{"formula": "InGa3N4", "sg": "I-42m", "xc": "DFT-r2SCAN", "atomic volume [A^3/atom]": 12.3}
{"formula": "InAlSi2S6", "sg": "P312, no. 149", "xc": "PBEsol+D3", "atomic volume [A^3/atom]": 20.0}